Calculated properties

formula  symmetry  method  remark  result
Ga<sub>15</sub>CoCu<sub>16</sub>Se<sub>24</sub>S<sub>8</sub>  P1  r²SCAN  -  magnetic moment 2.14 μB per formula unit
YHO  Pnma  r²SCAN+D4  -  net moment m per formula unit 0.00 μ_B
HoZnPO  R-3m  r²SCAN+rVV10  4f moments left out  total magnetic moment 0.00 μB per formula unit
Co<sub>2</sub>BaB<sub>2</sub>O<sub>6</sub>  I4/mcm  r²SCAN  -  magnetic moment per formula unit 0.00 μB
CrCu<sub>2</sub>Ba<sub>2</sub>F<sub>12</sub>  P-1  r²SCAN+U  -  net magnetic moment 0.00 μB per formula unit
Ni<sub>5</sub>Co  P-62m  HLE17  -  magnetic moment 4.66 μB/formula unit
Ba2TaMoO6  Fm-3m  HSE06  -  net magnetic moment 0.00 μB/formula unit
Rh<sub>3</sub>Ca<sub>3</sub>SiAs<sub>2</sub>  P-62m  r²SCAN  -  total spin moment 0.00 μB/formula unit
AlZr  Fm-3m  r²SCAN  -  total spin moment 0.00 μB per formula unit
NiPd  R-3m  PBEsol  -  magnetic moment 1.01 μB/formula unit
pseudobrookite-type TiAl<sub>2</sub>O<sub>5</sub>  -  PBE0  -  magnetic moment 0.00 μB per formula unit
TbNi3CuB  P6/mmm  r²SCAN  4f moments left out  magnetic moment 0.00 μB/formula unit
RhB8  P-3m1  r²SCAN  -  magnetic moment 0.00 μB/formula unit
FeSb<sub>2</sub>  Pnnm  r²SCAN  -  magnetic moment 0.00 μB/formula unit
RuRe<sub>3</sub>W<sub>4</sub>  Im-3m  HSE06  the magnetic order is undecided  magnetic moment per formula unit 2.51 μB
ZnFe<sub>6</sub>  R-3  r²SCAN  -  net moment 15.42 μB/formula unit